Calculated properties

## BaSrF4 in R-3m, No. 166
DFT-r2SCAN results
bulk modulus B: 67 GPa

## Cu2FeGeTe4 in I-42m, No. 121
r2SCAN+rVV10 results
bulk modulus B: 57 GPa

## Co2MnS4 in Fd-3m, No. 227
DFT-r2SCAN results
bulk modulus B: 104 GPa

## Ag2PbI4 in C2/m, No. 12
DFT-PBEsol results
bulk modulus B: 14 GPa